Simulation summary

Formula	Symmetry	Functional	E_f [eV atom⁻¹]
BaPd3Au2	P6/mmm	DFT-r2SCAN	-0.53
CsScZr2SbTe	P4mm	DFT-r2SCAN	-0.81